DFT results

Formula  Space group  Case  Functional  Remark  Result
Zr<sub>2</sub>PS<sub>2</sub>  R-3m  2D form, 2 layers  r2SCAN+D3(BJ)  -  cleavage energy 0.41 J/m²
MgSnSe (magnesium tin selenide)  P4/nmm  -  r2SCAN+rVV10  -  density 5.16 g/cm³; energy above competing phases 72 meV/atom; cohesive energy 3.57 eV/atom; states at Fermi level 0.16 per eV per atom
SrCaCrF<sub>7</sub> (strontium calcium chromium fluoride)  Pnma  -  HSE06  -  electronic permittivity 2.17; refractive index 1.47; birefringence 0.031; reflectance below the gap 0.036; electronic polarisability 9.53 Å³ per formula unit
HfZr<sub>2</sub>Pd<sub>2</sub> intermetallic  P4/mbm  -  r2SCAN  -  resistivity times mean free path along worst axis 22.9 ×10⁻¹⁶ Ω m²
CsIrO<sub>2</sub> (cesium iridium oxide)  R-3m  -  PBEsol  -  formation energy -0.87 eV per atom
VZn<sub>2</sub> intermetallic  I4/mmm  -  r2SCAN+rVV10  -  volume 13.6 Å³ per atom
CuPtIrS<sub>4</sub> (copper platinum iridium sulfide)  Imma  -  r2SCAN shifted to the HSE06 gap  -  refractive index at long wavelengths 3.68; electronic permittivity 13.6; refractive index at 589 nm 4.06; birefringence at long wavelengths 0.153; birefringence at 589 nm 0.182; onset of direct absorption at 1 per μm 1.12 eV
YbFe<sub>6</sub>Ge<sub>6</sub> (ytterbium iron germanide)  P6/mmm  -  r2SCAN  -  volume 14.2 Å³ per atom
Tl<sub>2</sub>CdSnTe<sub>4</sub> (thallium cadmium tin telluride)  I-42m  -  r2SCAN+rVV10  -  elastic constant (C11) 39.7 GPa; elastic constant (C12) 18.4 GPa; elastic constant (C13) 16.8 GPa; elastic constant (C33) 59.8 GPa; elastic constant (C44) 15.7 GPa; elastic constant (C66) 14.9 GPa
ScNiAu2  I-4m2  -  r2SCAN  -  plasma frequency 4.45 eV; rms Fermi velocity 6.19 ×10⁵ m/s; resistivity times mean free path 16.1 ×10⁻¹⁶ Ω m²; lowest plasma frequency 4.24 eV; highest plasma frequency 4.84 eV; resistivity times mean free path along best axis 13.2 ×10⁻¹⁶ Ω m²
SrAgAs (strontium silver arsenide)  I4<sub>1</sub>md  -  r2SCAN+rVV10  -  nearest neighbours (Ag–As) 2.56 Å; nearest neighbours (Sr–As) 3.36 Å
Ba<sub>3</sub>BN<sub>3</sub>  P4/mmm  free holes  r2SCAN+SOC  The undoped crystal's own electrons and holes change the coefficient by 10 μV/K or more up to 10¹⁸ per cm³ at 600 K and up to 10¹⁹ at 900 K, and the second set's often at heavier doping and lower temperature too. Those values hang on the gap, and on giving electrons and holes the same relaxation time. r2SCAN usually makes a gap too narrow. HSE06 gives these bands a gap of 1.31 eV  Seebeck coefficient at 900 K (doping 1e+19 per cm³) 536 μV/K; Seebeck coefficient at 900 K (doping 1e+20 per cm³) 396 μV/K; Seebeck coefficient at 900 K (doping 1e+21 per cm³) 218 μV/K
Hg<sub>3</sub>OCl<sub>2</sub>  P-1  -  r2SCAN+rVV10 shifted to the HSE06 gap  -  refractive index at 589 nm (at 43° from b) 2.08; refractive index at 589 nm (at 30° from c) 2.24; refractive index at 589 nm (at 32° from a) 2.60
La<sub>4</sub>GeBiTe<sub>2</sub>  P2/m  (001) slab, terminated by a half layer of BiTe, with 2 La beneath  r2SCAN+rVV10  -  tensile surface stress averaged over directions 0.2 N/m
hexagonal La2O3  P-3m1  N on O's site next to a vacancy of O  HSE06  N_O–v_O(+7) has rearranged away from the named sites; N_O–v_O(+7) may not be converged; the host may rearrange around N_O(+5); N_O(+5) may not be converged; a level of N_O–v_O may be missing  binding energy (positive if they attract) (N_O(+5) + v_O(+2) → N_O–v_O(+7)) -0.87 eV
Sn<sub>3</sub>As<sub>2</sub>P  C2/m  -  r2SCAN+SOC  -  electron effective mass 0.09 electron masses
Mg<sub>2</sub>CdTe<sub>3</sub> (magnesium cadmium telluride)  Cc  Tb<sub>Cd</sub> defect, in the growth that favours it most  r2SCAN+rVV10 with HSE06 band edges  -  formation energy with Fermi level at valence band top (charge +1) -0.25 eV; formation energy with Fermi level at valence band top (charge -1) 4.41 eV; formation energy with Fermi level at valence band top (charge -2) 7.89 eV
FrAlO<sub>2</sub> (francium aluminum oxide)  Fd-3m  -  r2SCAN shifted to the HSE06 gap  -  refractive index at long wavelengths 1.80; electronic permittivity 3.24; refractive index at 589 nm 1.82; Abbe number 52; onset of direct absorption at 1 per μm 6.49 eV; calculated onset above band gap 0.87 eV
ordered K<sub>0.75</sub>Rb<sub>0.25</sub>SrBi  I4mm  -  HSE06  -  highest zone-centre vibration of the computed cell 146.6 cm⁻¹; energy of mixing from RbSrBi and KSrBi in the P4/nmm structure 0.772 meV/atom
Sr<sub>2</sub>Rh<sub>4</sub>GaGe<sub>3</sub> (strontium rhodium gallium germanide)  P-4m2  -  r2SCAN  -  resistivity times mean free path along worst axis 32.3 ×10⁻¹⁶ Ω m²
Bi(0001) on Li2O(110) (antifluorite structure)  -  -  r2SCAN+rVV10  -  spacing 2.92 Å
CuAgZnSiTe4  I-4  -  r2SCAN+D4+SOC  doubtful: the gap is so narrow that the bands may be inverted  hole mass (harmonic mean over directions) 0.120 m_e
Rb<sub>3</sub>SmY<sub>2</sub>S<sub>6</sub> (rubidium samarium yttrium sulfide)  C2/m  -  r2SCAN+rVV10  -  distance to the next valence band 0.00 eV
Ag<sub>3</sub>VSe<sub>4</sub> (silver vanadium selenide)  Pmn2<sub>1</sub>  -  r2SCAN+rVV10  -  electrons per atom (filled shells, Ag 4d) 9.8; band centre from the valence band top (filled shells, Ag 4d) -3.84 eV; electrons per atom (filled shells, V 3d) 3.7; band centre from the valence band top (filled shells, V 3d) -2.56 eV; electrons per atom (filled shells, Se 4p) 4.7; band centre from the valence band top (filled shells, Se 4p) -3.13 eV